Compound, Space group, Case, Method, Remark, Result, measured
cubic double perovskite lanthanum cobalt manganite, -, -, DFT-PBE, -, density 7.11 g cm⁻³; energy above the convex hull of competing phases 32 meV per atom; cohesive energy per atom 6.03 eV/atom; DOS at EF 0.25 per eV per atom, -
La3Li3Sb4, I-43d, -, hybrid DFT (HSE06), -, calculated bandgap 0.62 eV, -
RuTiTe, F-43m, temperature: 300, Boltzmann equation in PET-MAD (on a structure that the potential relaxed and DFT didn't), -, "mean free path above which phonons carry half of the heat at 300 K (Boltzmann transport, machine-learned potential) 63.2 nm", -
AuKS, Cmcm, start: HSE06, G₀W₀@HSE06 (with r2SCAN's spin-orbit coupling added), -, "lowest direct QP gap from one-shot GW on HSE06 with spin-orbit interaction included 3.96 eV; minimum direct gap minus fundamental gap (G0W0 on HSE06, with spin-orbit coupling) 0.26 eV", -
BN, Fmm2, "sheet, 1 layer", optB88-vdW, -, cleaving energy 0.42 J/m^2, -
ordered AlAs0.5Sb0.5, P-4m2, -, DFT-PBEsol, doubtful, one-third of the trace of the high-frequency dielectric tensor 11.30; average κL at 300 K 36.03 W m⁻¹ K⁻¹; in-plane (⊥ c) lattice thermal conductivity at 300 K 38.07 W m⁻¹ K⁻¹; c-axis lattice thermal conductivity at 300 K 31.95 W m⁻¹ K⁻¹; isotropic average of the lattice thermal conductivity tensor at 300 K in the absence of isotopic disorder 36.65 W m⁻¹ K⁻¹; n∞ (orientational average) 3.362, -
AgKO2, Pmmm, -, DFT (r2SCAN), -, calculated smallest valence-to-conduction band separation at the same k-point 1.44 eV, -
BeTe, F-43m, at 6 GPa, LAK, -, volume 21.4 Å³ per atom, -
cubic cesium calcium bromide, -, -, DFT-PBEsol, -, frequency of the lowest Γ-point optical mode (negative values denote imaginary frequencies) 28.21 cm⁻¹, -
CrCs4SiP4, P2/m, -, r2SCAN+rVV10, -, magnetic moment per atom 0.00 μB per atom, -
vacancy-ordered double perovskite rubidium hexachlorostannate, -, "gap: HSE06, wavelength: 589, thickness: 500", DFT (r2SCAN), -, calculated Kane energy at the minimum direct band gap 0.00 eV, -
Ca2InSbTe4, Cmmm, -, rev-vdW-DF2, -, density 5.33 g cm⁻³; energy above the convex hull of competing phases 18 meV per atom; DOS at EF 0.00 per eV per atom, -
CuMn2LiP2, P-4m2, -, DFT (r2SCAN), -, maximum local magnetic moment 3.75 μB; saturation magnetization 0.00 T; FM stabilisation energy against the most favourable competing order -470 meV per magnetic atom, -
WSiC2, R3m, -, LAK, doubtful: it includes the strain energy of another functional's geometry, formation energy per atom 0.32 eV/atom, -
potassium dichloroiodate, P63/mmc, -, DFT (r2SCAN), -, density 2.42 g cm⁻³; energy above the convex hull of competing phases 54 meV per atom; cohesive energy per atom 2.38 eV/atom, -
alpha-molybdenum diboride, -, under 5 GPa pressure, DFT-PBE, -, frequency of the lowest Γ-point optical mode (negative values denote imaginary frequencies) 296.3 cm⁻¹, -
FeTlSe2, Fdd2, -, r2SCAN+rVV10, -, magnetic moment per atom 0.00 μB per atom, -
K4UO5, P-1, -, DFT (r2SCAN), -, magnetic moment per atom 0.00 μB per atom, -
Ag2SrO2, I41/amd, -, DFT (r2SCAN), -, magnetic moment per atom 0.00 μB per atom, -
In4AsPO10, P1, -, hybrid DFT (HSE06), -, calculated bandgap 2.76 eV, -
DyOBr, P4/nmm, -, r2SCAN+D4, -, density 7.05 g cm⁻³; energy above the convex hull of competing phases -109 meV per atom, -
BaCdGe, P-6m2, -, r2SCAN+rVV10, -, density 5.90 g cm⁻³; energy above the convex hull of competing phases 25 meV per atom; cohesive energy per atom 3.10 eV/atom; DOS at EF 0.27 per eV per atom, -
CuThSbO, P4/nmm, -, DFT (r2SCAN), -, formation energy per atom -1.90 eV/atom, -
SrSiP2O8, P-3, -, DFT (r2SCAN), -, magnetic moment per atom 0.00 μB per atom, -
BaTaO2N, Pmc21, -, r2SCAN+rVV10, -, calculated bandgap 1.67 eV, "BaTaO2N (Pm-3m): optical gap = 1.9 eV (powder, optical absorption edge)"
Ca2ScNbO6, R3, -, DFT (r2SCAN), -, total (electronic + ionic) dielectric constant 26.5, -
HgNa2O2, I4/mmm, -4.5% equibiaxial strain in (001), DFT (r2SCAN), -, "calculated direct gap Eg,dir 1.912 eV", -
Cd3LaRbSe5, P3m1, -, r2SCAN+rVV10, -, maximum eigenvalue of the hole effective-mass tensor 7.69 mₑ; VB1–VB2 splitting at the VBM 0.00 eV; smallest vertical gap to the next band up among states near the conduction band edge 0.72 eV; smallest energy separation to the next band among states near the valence band maximum 0.00 eV; splitting between the spin-up and spin-down conduction band minima 0.00 eV; energy separation between the VBM and the opposite-spin valence band edge 0.00 eV, -
Rb3Fe2O7P, Cm, -, DFT-PBE, -, magnetic moment per atom 0.00 μB per atom, -
BeMgF4, I-4, -, hybrid DFT (HSE06), -, calculated smallest valence-to-conduction band separation at the same k-point 9.07 eV, -
rock-salt LiCl, Fm-3m, -, DFT-PBEsol, -, vL (polycrystal) 5.571 km s⁻¹; transverse elastic wave velocity in the polycrystal 3.321 km s⁻¹; θD from elastic constants 432.5 K, "longitudinal speed of sound = 5.273 km/s (rock salt, 295 K, Hill average of measured single-crystal constants, ultrasonic pulse), transverse speed of sound = 3.108 km/s (rock salt, 300 K, Hill average of single-crystal constants, ultrasonic pulse), Debye temperature = 420 K"
Ir4CrGd, Cmmm, -, DFT (r2SCAN), -, density 15.90 g cm⁻³; energy above the convex hull of competing phases 204 meV per atom; cohesive energy per atom 6.33 eV/atom; DOS at EF 0.78 per eV per atom, -